DFT results

| Formula | Method | Remark | Result |
|---|---|---|---|
| Pa-3 ZnSe2(100) on P4/nmm ThOS(001) | r²SCAN+rVV10 | - | work of separation 0.384 J/m²; shortest distance across 2.40 Å; interface dipole -0.0407 eV |
| W2C(111) (ζ-Fe2N structure)–Cr(110) interface | r²SCAN+rVV10 | - | work of separation 3.97 J/m²; work of adhesion (at most twice the metal's surface energy) 3.97 J/m²; contact angle 74.6 degrees; spacing 1.22 Å |
| film of orthorhombic Sb2Se3(100) on orthorhombic PbZrO3(100) | r²SCAN+rVV10 | - | work of separation 0.62 J/m²; shortest distance across 1.97 Å; interface dipole 0.63 eV |
| film of fcc Ni(100) on tetragonal Ca4Sb2O(001) | r²SCAN+rVV10 | this method failed a lab check: work of separation | work of separation 1.85 J/m² |
| film of cubic SrZrO3(110) on cubic GaAs(110) | r²SCAN+rVV10 | - | work of separation 1.36 J/m²; shortest distance across 1.89 Å; interface dipole -0.98 eV |
| film of tetragonal InGaP2(100) [zincblende (110)] on monoclinic TiS3(001) | r²SCAN+rVV10 | - | work of separation 0.29 J/m²; shortest distance across 3.15 Å; interface dipole 0.12 eV |
| Pm-3n Nb3Ge(100) on Pm-3m VRh3(100) | r²SCAN+rVV10 | - | work of separation 5.11 J/m²; shortest distance across 2.50 Å; contact potential -0.944 eV |
| film of cubic BaSe(100) on scheelite CaWO4(001) | r²SCAN+rVV10 | - | work of separation 0.390 J/m²; shortest distance across 2.83 Å; interface dipole -0.134 eV |
| film of rhombohedral NaHF2(01-12) on tetragonal BaTiO3(110) | r²SCAN+rVV10 | - | work of separation 0.81 J/m²; shortest distance across 2.13 Å; interface dipole -1.51 eV |
| film of fcc Au(111) on AlB2-type YSi2(10-11) | r²SCAN+rVV10 | - | work of separation 2.10 J/m²; shortest distance across 2.40 Å; contact potential 1.22 eV |
| film of fcc Cu(100) on α-BaCu2S2(100) | r²SCAN+rVV10 | this method failed a lab check: work of separation | work of separation 2.02 J/m² |
| film of B2 HoMg(110) on C-type Pr2O3(110) | r²SCAN+rVV10 | this method failed a lab check: work of separation | work of separation 1.38 J/m² |
| film of cubic FeNi3(111) on D0a TaNi3(001) | r²SCAN+rVV10 | - | work of separation 4.78 J/m²; shortest distance across 2.36 Å; contact potential 0.203 eV |
| film of cubic Ar(111) on monoclinic Nb2O5(001) | r²SCAN+rVV10 | - | work of separation 0.112 J/m²; shortest distance across 3.17 Å; interface dipole -0.0862 eV |
| film of δ-NbN(100) on orthorhombic TiGe2(111), lattice match 2 | r²SCAN+rVV10 | - | work of separation 1.46 J/m²; shortest distance across 2.60 Å; contact potential -1.37 eV |
| VSi-terminated V3Si(001) (A15 structure)–Bi(0001) interface | r²SCAN+rVV10 | - | work of separation 1.87 J/m²; work of adhesion (at most twice the metal's surface energy) 0.62 J/m²; contact angle 0 degrees; spacing 2.02 Å |
| HfO2(111) (baddeleyite structure)–RuAl(110) interface | r²SCAN+rVV10 | this method failed a lab check: a work of adhesion's change between two substrates | work of separation 1.54 J/m²; work of adhesion (at most twice the metal's surface energy) 1.54 J/m²; contact angle 115 degrees |
| BaO-terminated BaTiO3(001) (cubic perovskite structure)–TiN(001) interface | r²SCAN+rVV10 | the interface didn't stay intact; this method failed a lab check: a work of adhesion's change between two substrates | work of separation 0.73 J/m²; work of adhesion (at most twice the metal's surface energy) 0.73 J/m²; contact angle 126 degrees |
| film of cubic InSb(110) on tetragonal HgCdTe2(100) [zincblende (110)], lattice match 4 | r²SCAN+rVV10 | - | work of separation 0.44 J/m²; shortest distance across 2.65 Å; interface dipole -0.15 eV |
| film of fcc Al(110) on cubic OsSi(110) | r²SCAN+rVV10 | this method failed a lab check: work of separation | work of separation 3.31 J/m² |
| film of hexagonal Mg(10-10) on cubic HfN(100) | r²SCAN+rVV10 | - | work of separation 1.46 J/m²; shortest distance across 2.24 Å; contact potential 1.42 eV |
| film of cubic Ge(100) on cubic ZnGa2O4(100) | r²SCAN+rVV10 | - | work of separation 1.45 J/m²; shortest distance across 1.83 Å; interface dipole -0.69 eV |
| YVO4(100) (zircon structure)–Ir(111) interface | r²SCAN+rVV10 | this method failed a lab check: a work of adhesion's change between two substrates | work of separation 0.930 J/m²; work of adhesion (at most twice the metal's surface energy) 0.932 J/m²; contact angle 133 degrees |
| film of monoclinic BaBiO3(001) on zircon-type GdVO4(110) | r²SCAN+rVV10 | - | work of separation 0.964 J/m²; shortest distance across 2.24 Å; interface dipole -1.98 eV |
| film of rhombohedral LaCuO2(01-12) on trigonal La2O2S(01-11) | r²SCAN+rVV10 | - | work of separation 0.99 J/m²; shortest distance across 2.43 Å; interface dipole -0.37 eV |
| Pnma BaH2(001) on Fm-3m MgO(100) | r²SCAN+rVV10 | - | work of separation 0.47 J/m²; shortest distance across 2.16 Å; interface dipole -0.56 eV |
| film of trigonal CaMg2N2(10-11) on tetragonal CuInS2(101) | r²SCAN+rVV10 | - | work of separation 0.857 J/m²; shortest distance across 1.88 Å; interface dipole -1.63 eV |
| film of cubic BaS(100) on hexagonal SrAgP(10-12) | r²SCAN+rVV10 | - | work of separation 0.76 J/m²; shortest distance across 2.62 Å; interface dipole -1.33 eV |
| film of δ-Ni2Si(001) on cubic ZrO2(110), lattice match 2 | r²SCAN+rVV10 | this method failed a lab check: work of separation | work of separation 1.60 J/m² |
| film of rhombohedral NaErS2(10-14) on tetragonal AlGaAs2(100) [zincblende (110)], lattice match 2 | r²SCAN+rVV10 | - | work of separation 0.670 J/m²; shortest distance across 2.38 Å; interface dipole -1.43 eV |
| film of cubic Ca(111) on hexagonal NbSi2(10-11) | r²SCAN+rVV10 | - | work of separation 2.24 J/m²; shortest distance across 2.78 Å; contact potential -2.08 eV |
| film of trigonal Ta2C(0001) on tetragonal NaMgAs(001), lattice match 2 | r²SCAN+rVV10 | this method failed a lab check: work of separation | work of separation 0.738 J/m² |